Computed values

Q: What does r2SCAN meta-GGA give for La₂TeF₄ (space group #166)?
A: The isochoric specific heat at 298 K is 0.332 J/(g K).